Computed values

According to PBEsol+DMFT, triclinic CuClI [P-1] (P-1 ordering, 62% unlike pairs) has a γ of 2.298 mJ/(mol K²). At the r²SCAN level, hexagonal HoMg₂Cu₉ intermetallic [P6₃/mmc] shows an E above hull of 0.0 meV per atom, a DOS at the Fermi level of 0.38 per eV per atom, a bare electronic specific heat coefficient γ of 10.7 mJ/(mol K²) and a ρ_calc of 7.68 g/cm3. At the r²SCAN level, orthorhombic nickel tin selenide NiSnSe₄ [Imma] shows an E above hull of 77 meV per atom, a cohesive energy E_c of 3.30 eV atom⁻¹, a DOS at the Fermi level of 0.20 per eV per atom, a bare electronic specific heat coefficient γ of 2.82 mJ/(mol K²), a ρ_calc of 5.69 g/cm3 and a formation energy per atom including spin-orbit coupling of -0.298 eV atom⁻¹. According to PBEsol+DMFT, Nb4WCr3N4 [Amm2] has a γ of 11.06 mJ/(mol K²). At the GGA-PBEsol level, cubic indium bismuth antimonide In₄Bi₃Sb [P-43m] shows a mean coefficient of linear thermal expansion at T = 300 K of 4.324 ppm/K, a thermodynamic Grüneisen parameter γ_th at 300 K of 0.443, a C_P(T = 300 K) of 195.36 J/(mol K) and an entropy at 298.15 K of 395.04 J/(mol K). At the r²SCAN level, Zr3Rh2CuAl3 [P-62m] shows an E above hull of 7 meV per atom, a cohesive energy E_c of 5.51 eV atom⁻¹, a DOS at the Fermi level of 0.31 per eV per atom, a bare electronic specific heat coefficient γ of 6.57 mJ/(mol K²) and a ρ_calc of 6.79 g/cm3. At the r²SCAN level, orthorhombic Sc₂RuPtGa₄ intermetallic [Amm2] shows an E above hull of 60 meV per atom, a cohesive energy E_c of 4.67 eV atom⁻¹, a DOS at the Fermi level of 0.62 per eV per atom, a bare electronic specific heat coefficient γ of 11.68 mJ/(mol K²), a ρ_calc of 8.22 g/cm3 and a formation energy per atom including spin-orbit coupling of -0.746 eV atom⁻¹. According to r²SCAN, CaNiPu2N4 [Cmcm] has an E above hull of 37 meV per atom, a cohesive energy E_c of 5.15 eV atom⁻¹, a DOS at the Fermi level of 0.25 per eV per atom, a bare electronic specific heat coefficient γ of 4.80 mJ/(mol K²), a ρ_calc of 9.51 g/cm3 and a formation energy per atom including spin-orbit coupling of -1.155 eV atom⁻¹. According to r2SCAN+rVV10, non-crystalline Ge₃₄Te₅₃Se₁₃ (remark: a learned potential made the glass) has a vibrational entropy at 300 K of 5.46 k_B per atom and a zero-point energy of 21.9 meV per atom. According to PBEsol+DMFT, tetragonal palladium lithium antimonide Pd₅Li₂Sb [I4/mmm] (at the lattice parameters of Pd₅Cu₂Sb) has a γ of 6.648 mJ/(mol K²). At the r²SCAN level, Y7AlS5 [Cmcm] shows an E above hull of 1 meV per atom, a cohesive energy E_c of 5.47 eV atom⁻¹, a DOS at the Fermi level of 0.54 per eV per atom, a bare electronic specific heat coefficient γ of 16.6 mJ/(mol K²) and a ρ_calc of 4.52 g/cm3. According to PET-MAD, harmonic, at constant volume, on a structure that the potential relaxed and DFT didn't, trigonal copper cobalt gold selenide CuCoAuSe₃ [P3m1] has a harmonic heat capacity at 298 K by a learned potential of 139.8 J/(mol K). According to r²SCAN, orthorhombic cesium tin fluoride CsSnF₃ [Pnma] has a constant-volume heat capacity at 50 K of 52.0 J/(mol K), a constant-volume heat capacity at 100 K of 82.5 J/(mol K), a constant-volume heat capacity at 200 K of 106.5 J/(mol K), a constant-volume heat capacity at 298 K of 115.0 J/(mol K), a constant-volume heat capacity at 600 K of 122.0 J/(mol K) and a constant-volume heat capacity at 1000 K of 123.5 J/(mol K). At the r²SCAN level, tetragonal barium chromium palladium arsenide BaCrPdAs₂ [I-4m2] shows an E above hull of 0.0 meV per atom, a cohesive energy E_c of 3.88 eV atom⁻¹, a DOS at the Fermi level of 0.60 per eV per atom, a bare electronic specific heat coefficient γ of 7.05 mJ/(mol K²) and a ρ_calc of 6.57 g/cm3. At the r²SCAN level, SrMg5In6 [Cmmm] shows an E above hull of 69 meV per atom, a cohesive energy E_c of 2.26 eV atom⁻¹, a DOS at the Fermi level of 0.42 per eV per atom, a bare electronic specific heat coefficient γ of 11.8 mJ/(mol K²) and a ρ_calc of 5.09 g/cm3. At the r²SCAN level, monoclinic RhZnGa intermetallic [C2/m] shows an E above hull of 91 meV per atom, a cohesive energy E_c of 3.70 eV atom⁻¹, a DOS at the Fermi level of 0.32 per eV per atom, a bare electronic specific heat coefficient γ of 2.28 mJ/(mol K²) and a ρ_calc of 9.47 g/cm3. According to r2SCAN+U, rhombohedral indium chromium vanadium oxide In₂CrVO₆ [R3] has a vibrational entropy at 50 K of 9 J/(mol K), a vibrational entropy at 100 K of 38 J/(mol K), a vibrational entropy at 200 K of 112 J/(mol K), a vibrational entropy at 298 K of 180 J/(mol K), a vibrational entropy at 600 K of 331 J/(mol K) and a vibrational entropy at 1000 K of 453 J/(mol K). At the r²SCAN level, orthorhombic Cr₂Ni₆Ir intermetallic [Fmmm] shows an E above hull of 71 meV per atom, a cohesive energy E_c of 4.65 eV atom⁻¹, a DOS at the Fermi level of 1.26 per eV per atom, a bare electronic specific heat coefficient γ of 26.73 mJ/(mol K²), a ρ_calc of 10.47 g/cm3 and a formation energy per atom including spin-orbit coupling of 0.012 eV atom⁻¹. At the r²SCAN level, cubic manganese ruthenium silicide Mn₂RuSi [F-43m] shows a volume V at T = 300 K of 12.89 Å³ per atom, a theoretical density at a temperature of 300 K of 7.70 g/cm3, a static bulk modulus B_0 of 146 GPa, a bulk modulus K at T = 0 K of 144 GPa, a bulk modulus K at T = 300 K of 142 GPa and a C_p(300 K) of 94.4 J/(mol K). At the first-order quasi-harmonic phonons in HSE06 (with r2SCAN's k-mesh correction) level, rutile GeO₂ shows an orientationally averaged CLTE at T = 300 K calculated with HSE06 of 5.2 ppm/K, a linear expansion coefficient α averaged over 300–1000 K with the HSE06 hybrid functional of 6.8 ppm/K, a HSE06-calculated mean Grüneisen constant at 300 K of 1.21, a thermal pressure coefficient γ_V at 300 K calculated with HSE06 of 3.64 MPa/K, a HSE06 bulk modulus (Reuss average) at 300 K of 232.0 GPa and a specific heat at constant pressure at 300 K calculated with HSE06 of 51.0 J/(mol K). When it is measured, the linear thermal expansion coefficient is 4.51 10⁻⁶/K (tetragonal, 300 K, directional average), the Grüneisen parameter is 1.166 (rutile, 293 K, thermal, from Hill average bulk modulus, ultrasonic pulse), the bulk modulus is 258 GPa (argutite, isothermal) and the heat capacity is 50.166 J/(mol K) (tetragonal, 298 K). According to r²SCAN, rhombohedral zinc thallium phosphide Zn₄TlP₃ [R-3m] has an E above hull of 37 meV per atom, a cohesive energy E_c of 2.48 eV atom⁻¹, a DOS at the Fermi level of 0.07 per eV per atom, a bare electronic specific heat coefficient γ of 1.28 mJ/(mol K²), a ρ_calc of 5.79 g/cm3 and a formation energy per atom including spin-orbit coupling of -0.194 eV atom⁻¹. At the PBEsol+DMFT level, the (100) surface of TiPdAu2 [Pmmn] (4.7 Å film) shows a γ of 7.556 mJ/(mol K²). According to r²SCAN, hexagonal Ba₃Ru(CN)₃ [P6₃/m] has an E above hull of 0.0 meV per atom, a cohesive energy E_c of 5.66 eV atom⁻¹, a DOS at the Fermi level of 0.21 per eV per atom, a bare electronic specific heat coefficient γ of 4.9 mJ/(mol K²) and a ρ_calc of 4.55 g/cm3. According to r2SCAN+rVV10, cubic ytterbium zinc selenide Yb₂ZnSe₄ [Fd-3m] has an E above hull of 95 meV per atom, a cohesive energy E_c of 3.95 eV atom⁻¹, a DOS at the Fermi level of 0.38 per eV per atom, a bare electronic specific heat coefficient γ of 6.23 mJ/(mol K²), a ρ_calc of 6.71 g/cm3 and a formation energy per atom including spin-orbit coupling of -1.549 eV atom⁻¹.